DFT results

(010)-oriented orthorhombic manganese ruthenium nitride Mn$_{5}$RuN$_{2}$ surface (space group Cmmm), slab: large by RPBE → RPBE adsorption energy of OH -0.34 eV
(100)-oriented cubic SnSiF$_{6}$ surface (space group Fm-3m), F termination above SnSiF$_{4}$, from the bulk band edges by HSE06 → valence band maximum below the vacuum level 8.9 eV
MnRhSi (space group P-62m) by r²SCAN → electric field gradient V$_{zz}$ at Mn -2.16 ×10²¹ V/m², Mn quadrupolar asymmetry parameter η$_{Q}$ 0.35, size of the Mn NMR quadrupolar coupling C$_{Q}$ 17.2 MHz, highest nuclear quadrupole resonance frequency of manganese 5.04 MHz, electric field gradient V$_{zz}$ at Rh -1.40 ×10²¹ V/m², Rh quadrupolar asymmetry parameter η$_{Q}$ 0.77
V$_{2}$MoO$_{8}$(010)/LaCuO$_{2}$(01-12) interface by r²SCAN+rVV10 → separation work 1.59 J/m^2, shortest interatomic distance across the interface 1.86 Å, interface dipole potential 2.57 eV
Rb4OBrI (space group I4mm, No. 107), using the K4OBrI cell parameters by GGA-PBEsol → min. optical phonon freq. at Γ (imag. as negative) 33.26 1/cm
tetragonal Mg-Mn-Pd compound Mg$_{3}$MnPd$_{4}$ (space group P4/mmm) by r²SCAN → plasma energy ħω_p 5.31 eV, square root of the mean-square Fermi velocity 7.90 ×10⁵ m/s, ρ·λ 14.6 ×10⁻¹⁶ Ω m², min. plasma freq. 4.67 eV, largest principal plasma frequency 6.40 eV, resistivity–mean free path product along the best axis 10.9 ×10⁻¹⁶ Ω m²
YGe$_{3}$(010)/cubic ZnS(110) interface by r²SCAN+rVV10 → shortest interatomic distance across the interface 2.61 Å, interface dipole potential -1.88 eV
monoclinic C$_{12}$H$_{15}$IO$_{6}$ (space group P2$_{1}$) by r²SCAN+rVV10 → ΔE$_{hull}$ 236 meV/atom, cohesive energy E$_{c}$ 4.66 eV per atom, calculated density 2.09 g cm⁻³, formation energy per atom including spin-orbit coupling -0.364 eV per atom
In2Si1.8Ge0.2O7 (space group C2/m), random alloy by r²SCAN → formation enthalpy -2.4 eV per atom
rhombohedral Mn$_{3}$CdSe$_{2}$Te$_{2}$ (space group R3m), pressurized to 1 GPa by HSE06 (remark: not the ground state) → volume per atom 30 Å3/atom
TaNbCu3Ru3 (space group P4mm) by PET-OMAD-S (machine-learned potential) (remark: without LO-TO splitting) → top zone-centre optical mode 231 1/cm
(011)-oriented orthorhombic V$_{3}$La$_{5}$O$_{7}$S$_{6}$ surface (space group Pmmn), LaOS termination above O by r²SCAN → shift of the outer La atoms toward the vacuum, relative to the slab midplane -0.18 Å, shift of the outer S atoms toward the vacuum, relative to the slab midplane 0.06 Å, shift of the outer O atoms toward the vacuum, relative to the slab midplane -0.12 Å
Y3Mg2CrS8 (space group R-3m) by r²SCAN → largest spin magnetic moment in an atom-centered sphere 2.86 μ_B
CrB4 (space group Immm), +0.8% biaxial strain in the (001) plane by r²SCAN+rVV10 → calculated electronic band gap 0.0 eV
monoclinic GeSiS$_{3}$ (space group P2$_{1}$/c), evaluated at temperature T = 300 K by r²SCAN+rVV10 → phonon frequency below which 50% of the heat is carried for a grain size of 100 nm 41 1/cm, phonon frequency below which 90% of the heat is carried for a grain size of 100 nm 264 1/cm
Ba2 Cu2 S5 U1 (space group C2/m, No. 12) by HSE06 → calculated electronic band gap 1.7 eV